{"formula": "NiCu", "sg": "P-6m2, no. 187", "xc": "DFT (PBEsol)", "unit cell volume [Å³]": 21.59, "number of atoms in the cell": 2}
{"formula": "KMgI3", "sg": "Pnma", "xc": "r²SCAN+rVV10", "unit cell volume [Å³]": 710.4, "number of formula units Z": 4}
{"formula": "RbAgPbF₆", "sg": "P312, no. 149", "xc": "optB88-vdW", "remark": "doubtful: it relaxed to a cell whose proportions differ from the given one's by over 8%", "unit cell volume [Å³]": 181.7, "number of formula units Z": 1}
{"formula": "antiperovskite Mn₃AgN", "sg": "Pm-3m, no. 221", "xc": "MACE-MPA-0 (machine-learned potential)", "remark": "not the ground state", "unit cell volume [Å³]": 61.96, "number of atoms in the cell": 5, "volume per atom [Å³]": 12.39}
{"formula": "LaCO", "sg": "C2/m, no. 12", "xc": "DFT (r2SCAN)", "unit cell volume (12 atoms) [Å³]": 206.9}
{"formula": "Ca3Y2Ni2", "sg": "P-6m2", "xc": "DFT (r2SCAN)", "unit cell volume (7 atoms) [Å³]": 221.3}
{"formula": "ordered Rb₀.₅K₀.₅HCl₂", "sg": "I422, no. 97", "xc": "DFT-LDA", "unit cell volume (16 atoms) [Å³]": 361.3}
{"formula": "CoCuAl₁₂", "sg": "Cmmm, no. 65", "xc": "PET-OMat-S (machine-learned potential)", "unit cell volume (Z = 2) [Å³]": 426.8}
{"formula": "Mg4ZnIn5", "sg": "P4/mmm", "xc": "DFT (r2SCAN)", "unit cell volume (10 atoms) [Å³]": 221.7}
{"formula": "CsAlMo2O8", "sg": "P-3m1", "xc": "hybrid DFT (HSE06)", "unit cell volume (Z = 1) [Å³]": 223.8}
{"formula": "LaPt4Zn2", "sg": "I4/mmm", "xc": "PET-OMat-S (machine-learned potential)", "unit cell volume (Z = 2) [Å³]": 248.9}
{"formula": "AgH₃N₃C₃O₃Cl", "sg": "R3m, no. 160", "xc": "DFT (PBEsol)", "unit cell volume (hexagonal axes) [Å³]": 564.6, "number of formula units Z": 3}